{"formula": "In₇GeIrO₈", "sg": "F4̄3m, #216", "xc": "r2SCAN with spin–orbit coupling", "remark": "The undoped crystal's own electrons and holes change the coefficient by 10 μV/K or more up to 10¹⁸ per cm³ at 600 K and up to 10²⁰ at 900 K, and the second set's often at heavier doping and lower temperature too. Those values, of which some even have their sign reversed, hang on the gap, and on giving electrons and holes the same relaxation time. r2SCAN usually makes a gap too narrow. HSE06 gives these bands a gap of 1.29 eV; The holes are so heavy that they may hop rather than move in bands, which the calculation assumes", "intrinsic electrical conductivity divided by the relaxation time at 600 K [×10¹⁸ per Ω m s]": 0.017, "intrinsic electrical conductivity divided by the relaxation time at 900 K [×10¹⁸ per Ω m s]": 0.26}
{"formula": "BaAgScS₃", "sg": "P2₁/m, #11", "xc": "r2SCAN with spin–orbit coupling", "remark": "The undoped crystal's own electrons and holes change the coefficient by 10 μV/K or more up to 10¹⁸ per cm³ at 900 K, and the second set's often at heavier doping and lower temperature too. Those values hang on the gap, and on giving electrons and holes the same relaxation time. r2SCAN usually makes a gap too narrow. HSE06 gives these bands a gap of 1.66 eV", "intrinsic electrical conductivity divided by the relaxation time at 600 K [×10¹⁸ per Ω m s]": 0.00021, "intrinsic electrical conductivity divided by the relaxation time at 900 K [×10¹⁸ per Ω m s]": 0.011}